DFT results

DFT (r2SCAN) run on Ti2V2Si3Pd (Pm) finished: volume of the conventional unit cell = 116.6 Å³, number of formula units Z = 1
r²SCAN+rVV10 run on LaTeCl (No. 186) finished: volume of the conventional unit cell = 200.8 Å³, number of atoms in the cell = 6
PET-OMat-S (machine-learned potential) run on SnCuNi2 (No. 123) finished: unit cell volume = 53.33 Å³, number of formula units Z = 1, volume per atom = 13.33 Å³
MACE-MPA-0 (machine-learned potential) run on PaCl4 (No. 141) finished: volume of the conventional unit cell = 553.2 Å³, number of formula units Z = 4, volume per atom = 27.66 Å³
EAM (force field) run on Pt4Cu (I4/m) finished: cell volume V (Z = 2) = 141.5 Å³
PET-MAD-S 1.6 (machine-learned potential) run on B2AlP2As (No. 156) finished: unit cell volume (6 atoms) = 90.61 Å³
hybrid DFT (HSE06) run on Ba2SbSnP (No. 11) finished: unit cell volume (10 atoms) = 378.3 Å³, volume per atom = 37.83 Å³
r²SCAN+rVV10 run on Hg3UTe2Cl6 (P21/c) finished: unit cell volume (Z = 2) = 731.3 Å³
DFT (r2SCAN) run on VTaC2 (No. 166) finished: unit cell volume (hexagonal axes, Z = 3) = 121.2 Å³
EAM (force field) run on FeNi3 (No. 194) finished: volume of the unit cell (Z = 2) = 89.54 Å³
DFT-PBEsol run on Y2O2Se (No. 139) finished: unit-cell volume = 171.6 Å³, number of atoms in the cell = 10
MACE-MPA-0+D3(BJ) (machine-learned potential) run on CdZnI3Br (P1) finished: volume of the unit cell = 229.9 Å³, number of formula units Z = 1, volume per atom = 38.32 Å³